Formula & Space group & Theory & Remark & Result \\
\hline
ordered CoGe₀.₅Si₀.₅ & P2₁, monoclinic & PBEsol & - & volume of the conventional unit cell 90.45 Å³; number of atoms in the cell 8 \\
Na4AuPb & Fmmm & r2SCAN & - & unit cell volume (48 atoms) 1253 Å³ \\
Sn₂C₃Si₃ & R3m, rhombohedral & LDA & - & cell volume V (hexagonal axes, 24 atoms) 361.9 Å³; volume per atom 15.08 Å³ \\
ordered Ba₀.₅Sr₀.₅Te₂ & I422, tetragonal & r²SCAN+rVV10 & - & unit cell volume 439.8 Å³; number of atoms in the cell 12 \\
strontium trisulfide & Aea2, orthorhombic & r2SCAN & - & volume of the unit cell 402.8 Å³; number of atoms in the cell 16; volume per atom 25.18 Å³ \\
Zn5S2Se3 & R3m & BLYP+D3 & - & unit cell volume (hexagonal axes) 642.2 Å³; number of atoms in the cell 30; volume per atom 21.41 Å³ \\
ordered Li₀.₅Rb₀.₅NaSe & P4mm, tetragonal & PBEsol & - & volume of the conventional unit cell 164.1 Å³; number of atoms in the cell 6 \\
Mg6In2O & P4/mmm & PBEsol & - & unit-cell volume 171.0 Å³; number of atoms in the cell 9 \\
Mg12AsTe10Br & P-42m & r²SCAN+rVV10 & - & unit-cell volume 781.0 Å³; number of atoms in the cell 24 \\
Mn₃La₄LiO₁₂ & P-1, triclinic & r²SCAN+U & - & conventional cell volume 231.2 Å³; number of atoms in the cell 20 \\
AlCr & Pm-3m, cubic & LDA & not the ground state & unit cell volume 26.09 Å³; number of atoms in the cell 2 \\
SrBa₂TeS₂ & Cm, monoclinic & HSE06 & - & volume of the conventional unit cell 827.2 Å³; number of formula units Z 4 \\
Y₃₀CsN₃₀ & C2/m, monoclinic & r²SCAN+rVV10 & - & unit cell volume (122 atoms) 1839 Å³ \\
GaIn₂P₂Sb & P3m1, trigonal & PET-MAD-S 1.6 (machine-learned potential) & - & unit cell volume 160.5 Å³; number of atoms in the cell 6; volume per atom 26.75 Å³ \\
Ni₃Sr₂ & Cmce, orthorhombic & SevenNet-l3i5 (machine-learned potential) & - & volume of the conventional unit cell (Z = 4) 413.5 Å³ \\
PtSe2O8 & C2/m & rev-vdW-DF2 & - & conventional cell volume (22 atoms) 335.6 Å³ \\